Simulation summary

Calculations on LiCrTe2 (P-3m1) with WC yield a cell volume V (Z = 1) of 89.30 Å³.
With DFT-r2SCAN, we obtain for Nb7Si2O11 (P-3m1) a cell volume V of 225.2 Å³, a number of atoms in the cell of 20 and a volume per atom of 11.26 Å³.
With DFT-r2SCAN, we obtain for rock-salt LaP (Fm-3m) a cell volume V of 223.2 Å³ and a number of atoms in the cell of 8.
With WC, we obtain for Ga3PAs2 (Pmm2) a cell volume V (Z = 2) of 266.4 Å³.
Calculations on BiCu3S4 (I-42m) with DFT-r2SCAN yield a cell volume V of 323.4 Å³, a number of formula units Z of 2 and a volume per atom of 20.21 Å³.
Calculations on La2Sn2Te (R-3m) with DFT-PBEsol yield a cell volume V (hexagonal axes, 15 atoms) of 463.1 Å³ and a volume per atom of 30.87 Å³.
Calculations on CdHg5Te6 (P31m) with Stillinger-Weber (force field) yield a cell volume V (12 atoms) of 404.9 Å³.
Calculations on YNi3Al4 (Im-3m) with DFT-PBEsol yield a cell volume V (Z = 2) of 235.7 Å³.
With r²SCAN+rVV10, we obtain for NaAg2GeF8 (P2/m) a cell volume V (12 atoms) of 166.8 Å³.
With DFT-PBEsol, we obtain for η-MgZn2 (P63/mmc) a cell volume V of 189.6 Å³ and a number of formula units Z of 4.
With SCAN, we obtain for tetragonal CeC2 (I4/mmm) a cell volume V (6 atoms) of 91.08 Å³.
Calculations on VCo2Pd (R-3m) with DFT-r2SCAN yield a cell volume V (hexagonal axes, 36 atoms) of 443.2 Å³.
Calculations on HgIn2PbBr4 (C2/m) with HISS+SOC yield a cell volume V of 539.4 Å³, a number of formula units Z of 2 and a volume per atom of 33.71 Å³.
With r²SCAN+rVV10, we obtain for MnPd5 (Cmmm) a cell volume V (12 atoms) of 176.0 Å³ and a volume per atom of 14.67 Å³.
Calculations on Co2Zn2B (P4/mbm) with DFT-r2SCAN yield a cell volume V of 110.2 Å³ and a number of formula units Z of 2.
Calculations on orthorhombic perovskite CaIrO3 with DFT-r2SCAN yield a cell volume V of 228.4 Å³, a number of formula units Z of 4 and a volume per atom of 11.42 Å³.
With DFT-PBE, we obtain for Ta2VO6 (P-421m) a cell volume V of 211.0 Å³ and a number of formula units Z of 2.
Calculations on IrPtPd2Si4 (Pm) with LAK yield a cell volume V of 121.1 Å³ and a number of formula units Z of 1.
Calculations on ZrWO4F2 (P1) with DFT-r2SCAN yield a cell volume V (8 atoms) of 123.8 Å³.
With PET-OMat-S (machine-learned potential), we obtain for CaCoCl5 (C2/c) a cell volume V (Z = 4) of 666.6 Å³ and a volume per atom of 23.81 Å³.
With DFT-PBE, we obtain for AlB2-type HfB2 (P6/mmm) a cell volume V of 29.88 Å³ and a number of formula units Z of 1.
With DFT-PBEsol, we obtain for PdTl2F6 (P-3m1) a cell volume V of 142.1 Å³ and a number of formula units Z of 1.
With vdW-DF2, we obtain for ordered ZnSnSe1.5Te0.5 (Cm) a cell volume V (16 atoms) of 535.1 Å³ and a volume per atom of 33.45 Å³.
With MACE-MPA-0 (machine-learned potential), we obtain for Rh2O3(II)-type In2O3 a cell volume V of 256.2 Å³ and a number of formula units Z of 4.